Computed values

Calculations on Cd5Be2S6Se (R3m) with PET-OMat-S+D3(BJ) (machine-learned potential) yield a conventional cell volume (hexagonal axes, 42 atoms) of 933.1 Å³.

With r2SCAN+D3(BJ), we obtain for NbTaSe (P4/nmm) a conventional cell volume of 111.8 Å³ and a number of formula units Z of 2.

With EAM (force field), we obtain for Pt3Fe2 (I4/mmm) a conventional cell volume (10 atoms) of 132.3 Å³.

Calculations on Au5Na3Si2 (P-3m1) with r2SCAN meta-GGA yield a conventional cell volume of 453.8 Å³ and a number of atoms in the cell of 20.

Calculations on ZnCd2Se3 (Imm2) with r2SCANh yield a conventional cell volume of 318.6 Å³ and a number of atoms in the cell of 12.

Calculations on BiCu3Se4 (I-42m) with r2SCAN+D3(BJ) yield a conventional cell volume (Z = 2) of 368.9 Å³.

Calculations on LiNiCoF5 (C2/c) with r2SCAN+U yield a conventional cell volume (32 atoms) of 407.4 Å³ and a volume per atom of 12.73 Å³.

Calculations on Pt2MgYGe2 (P-3m1) with r2SCAN meta-GGA yield a conventional cell volume (6 atoms) of 109.4 Å³ and a volume per atom of 18.23 Å³.

Calculations on In3Ru2NiSc3 (P-62m) with r2SCAN meta-GGA yield a conventional cell volume of 164.2 Å³ and a number of atoms in the cell of 9.

Calculations on NiPd (Pm-3m) with EAM (force field) yield a conventional cell volume (2 atoms) of 26.67 Å³.

With HSE06 hybrid DFT, we obtain for Sc2AuCuO4 (R-3m) a conventional cell volume (hexagonal axes) of 319.2 Å³ and a number of atoms in the cell of 24.

With DFT (PBEsol), we obtain for MgBaNH (P6_3mc) a conventional cell volume (Z = 2) of 140.0 Å³.